Simulation summary

* Li14Cr2N8H [P-3]: r2SCAN Cr–N nearest-neighbor distance 1.76 Å, Li–N nearest-neighbor distance 2.01 Å, Li–H nearest-neighbor distance 2.22 Å
* In3O4F [Cc]: r2SCAN Pugh's ratio B/G 2.81, longitudinal speed of sound 5.59 km/s, v_t 2.75 km/s, mean acoustic wave velocity 3.09 km/s, Debye characteristic temperature 387 K, κ_L,min 1.1 W/(m·K)
* Al [Im-3m]: r2SCAN C_abs/V of a small sphere in water (400–700 nm) 1.3 μm²/μm³, C_abs/V of a small sphere in water (700–1350 nm) 0.43 μm²/μm³
* MgMn5Se6 [C2/m], at 300 K: r2SCAN lattice thermal conductivity κ_L 3.2 W/(m·K), κ_L (isotopically pure) 3.2 W/(m·K), lattice contribution to the thermal conductivity with 100 nm grains 2.2 W/(m·K), phonon thermal diffusivity 1.6 mm²/s, C_V/V 1.99 MJ/(m³ K), C_v-weighted anharmonic phonon linewidth as % of frequency 3.7
* In4GaBi [Immm]: r2SCAN DOS at the Fermi level 0.42 per eV per atom
* Mg2SnNb2O8 [C2/c]: r2SCAN V_zz at the Nb nucleus 9.32 ×10²¹ V/m², asymmetry parameter of the electric field gradient at Nb 0.71, absolute value of the nuclear quadrupole coupling constant of niobium 72.1 MHz, highest ν_NQR(Nb) 11.5 MHz
* ZnPSeS2 [C2/m], valence-band holes: r2SCAN + spin-orbit coupling highest power factor normalised by the relaxation time at room temperature 14 ×10¹⁰ W/(m K² s), highest power factor normalised by the relaxation time at 600 K 27 ×10¹⁰ W/(m K² s), highest power factor normalised by the relaxation time at 900 K 37 ×10¹⁰ W/(m K² s)
* magnesium telluride (10-10) [P6_3mc] contacted by trititanium aluminide (10-10) [P6_3/mmc]: r2SCAN+rVV10 with HSE06 band edges (remark: this method failed a lab check: a barrier's change between two metals on one substrate) φ_Bn 1.41 eV, φ_Bp 1.70 eV